Calculated properties

Task: estimate the HSE06 hybrid DFT result for H in an interstitial position (Hᵢ) in CuDy₃GeSe₇ (No. 173) (remark: 4f levels left out).
Answer: E(+/−) - E_VBM 1.09 eV and E_CBM - E(+/−) 0.95 eV

Q: What does r²SCAN with HSE06 band edges give for an O vacancy defect (VO) in lithium orthoantimonate (No. 13) (4g (0.26, 0.14, 0.02)) (remark: further charges may be stable)?
A: The E(2+/+) - E_VBM is 2.31 eV, the E_CBM - E(2+/+) is 2.84 eV, the E(+/0) - E_VBM is 2.42 eV and the donor ionization energy (+/0) is 2.73 eV.

Q: What does HSE06 hybrid DFT give for the F-Y pair (FO–YHf) in zircon-type hafnium silicate?
A: The E(+/0) - E_VBM is 0.01 eV and the donor ionization energy (+/0) is 7.23 eV.

Task: estimate the HSE06 hybrid DFT result for interstitial H in InSiP3 (Pnma).
Answer: E(+/−) - E_VBM 0.35 eV and E_CBM - E(+/−) 0.15 eV

Task: estimate the HSE06 hybrid DFT result for the Zr-H pair (Zr(Sc)–Hᵢ) in cubic scandium oxide (No. 206).
Answer: E(2+/0) - E_VBM 3.45 eV, E_CBM - E(2+/0) 2.24 eV, E(0/2−) - E_VBM 5.48 eV and E_CBM - E(0/2−) 0.22 eV

Q: What does HSE06 hybrid DFT give for Zr incorporated on the Lu sublattice (Zr(Lu)) in zircon lutetium orthovanadate (remark: further charges may be stable)?
A: The E(+/0) - E_VBM is 3.68 eV and the donor ionization energy (+/0) is 0.80 eV.

Q: What does HSE06 hybrid DFT give for P incorporated on the Hf site (PHf) in glassy Hf₃₃.₃₃O₆₆.₆₇ (site average) (remark: this method failed its lab check; a learned potential made the glass)?
A: The E(+/0) - E_VBM is 4.62 eV, the donor ionization energy (+/0) is 1.04 eV, the acceptor ionization energy (0/−) is 2.60 eV, the E_CBM - E(0/−) is 3.05 eV, the E(+/−) - E_VBM is 3.61 eV and the E_CBM - E(+/−) is 2.04 eV.

Q: What does HSE06 hybrid DFT give for a Cd vacancy defect (VCd) in Cd₄Te₅Zn (No. 160) (Wyckoff position 3a (0, 0, 0.4)) (remark: further charges may be stable)?
A: The E(−/2−) - E_VBM is 0.57 eV and the E_CBM - E(−/2−) is 1.00 eV.

Task: estimate the HSE06 hybrid DFT result for a Sn vacancy defect (VSn) in O₅Sn₂Zn (No. 63).
Answer: E(+/0) - E_VBM 0.68 eV, donor ionization energy (+/0) 2.06 eV, acceptor ionization energy (0/−) 1.98 eV, E_CBM - E(0/−) 0.76 eV, E(3−/4−) - E_VBM 2.64 eV and E_CBM - E(3−/4−) 0.10 eV

Task: estimate the HSE06 hybrid DFT result for Au in an interstitial position (Auᵢ) in glassy Si₃₃.₃₃O₆₆.₆₇ (site average) (remark: this method failed its lab check; a learned potential made the glass; HSE06 spreads holes too much in silica; often metastable).
Answer: E(2+/+) - E_VBM -0.13 eV and E_CBM - E(2+/+) 7.62 eV

Q: What does r²SCAN with HSE06 band edges give for interstitial Ba in Ba5Bi2O10 (Cc) (remark: further charges may be stable)?
A: The E(2+/0) - E_VBM is 1.88 eV and the E_CBM - E(2+/0) is 0.91 eV.

Q: What does r²SCAN with HSE06 band edges give for Ga incorporated on the Be sublattice (GaBe) in wurtzite beryllium oxide (No. 186)?
A: The E(+/−) - E_VBM is 7.07 eV, the E_CBM - E(+/−) is 2.50 eV, the E(−/3−) - E_VBM is 8.83 eV and the E_CBM - E(−/3−) is 0.75 eV.

Task: estimate the r²SCAN with HSE06 band edges result for interstitial Y (Yᵢ) in trigonal yttrium oxyfluoride (remark: further charges may be stable).
Answer: E(3+/2+) - E_VBM 4.20 eV, E_CBM - E(3+/2+) 2.44 eV, E(2+/0) - E_VBM 5.15 eV, E_CBM - E(2+/0) 1.50 eV, acceptor ionization energy (0/−) 5.96 eV and E_CBM - E(0/−) 0.69 eV

Task: estimate the HSE06 hybrid DFT result for interstitial O (Oᵢ) in Mg₃O₄Zn (No. 221) (remark: further charges may be stable).
Answer: E(0/2−) - E_VBM 3.73 eV and E_CBM - E(0/2−) 0.47 eV

Q: What does DD-RSH-CAM give for interstitial N in CaCN2 (R-3m)?
A: The E(2−/3−) - E_VBM is 5.21 eV and the E_CBM - E(2−/3−) is 1.04 eV.

Q: What does r²SCAN with HSE06 band edges give for N incorporated on the Te sublattice (NTe) in osmium ditelluride (No. 58) (remark: further charges may be stable)?
A: The E(+/0) - E_VBM is 1.01 eV and the donor ionization energy (+/0) is 0.11 eV.

Task: estimate the HSE06 hybrid DFT result for Mg incorporated on the Pr sublattice (MgPr) in B₂MoO₉Pr₂ (No. 2) (atomic position 2i: 0.13, 0.42, 0.31) (remark: 4f levels left out).
Answer: acceptor ionization energy (0/−) 0.85 eV and E_CBM - E(0/−) 3.88 eV

Task: estimate the HSE06 hybrid DFT result for a Se vacancy defect (VSe) in spinel magnesium scandium selenide (No. 227) (remark: further charges may be stable).
Answer: E(2+/+) - E_VBM 1.90 eV, E_CBM - E(2+/+) 0.13 eV, E(+/0) - E_VBM 1.92 eV and donor ionization energy (+/0) 0.11 eV

Task: estimate the r²SCAN with HSE06 band edges result for a Ge vacancy defect (VGe) in BaCu₂GeS₄ (No. 152).
Answer: E(0/2−) - E_VBM 1.40 eV and E_CBM - E(0/2−) 0.99 eV

Task: estimate the HSE06 hybrid DFT result for vanadium (V, which isn't a vacancy) on Si's site next to a vacancy of C in 4H-SiC (P63mc).
Answer: E(2+/+) - E_VBM 0.31 eV, E_CBM - E(2+/+) 2.83 eV, E(+/0) - E_VBM 1.47 eV, donor ionization energy (+/0) 1.67 eV, acceptor ionization energy (0/−) 1.68 eV and E_CBM - E(0/−) 1.46 eV

Task: estimate the DD-RSH-CAM result for interstitial Ta in TbTaO4 (C2/c) (remark: further charges may be stable; 4f levels left out).
Answer: E(+/0) - E_VBM 5.25 eV, donor ionization energy (+/0) 1.72 eV, acceptor ionization energy (0/−) 5.52 eV and E_CBM - E(0/−) 1.46 eV

Task: estimate the r²SCAN with HSE06 band edges result for C incorporated on the P sublattice (CP) in P₂Sr (No. 14) (4e site (0.16, 0.69, 0.33)).
Answer: E(+/0) - E_VBM 0.18 eV, donor ionization energy (+/0) 1.26 eV, acceptor ionization energy (0/−) 0.87 eV and E_CBM - E(0/−) 0.58 eV

Task: estimate the r2SCAN meta-GGA result for the Li-Li pair (LiGa–LiGa) in α-gallium nitride (remark: the host may rearrange around Li_Ga–Li_Ga(0); the host may rearrange around Li_Ga–Li_Ga(-1)).
Answer: acceptor ionization energy (0/−) 0.71 eV

Q: What does r2SCAN meta-GGA give for the Ga-Ta pair (GaHf–TaHf) in HZO (No. 7) (alloy with ordered site occupancy) (remark: the host may rearrange around Ga_Hf–Ta_Hf(+2))?
A: The E(2+/+) - E_VBM is -0.29 eV.